Calculated properties

C3 Cr1 Mo1 W1 [P-6, no. 174] | HSE06 | formation enthalpy 0.10 eV/atom
Ag1 Cl6 Rb1 Se1 [P312, no. 149] | r2SCAN+rVV10 | formation enthalpy -0.92 eV/atom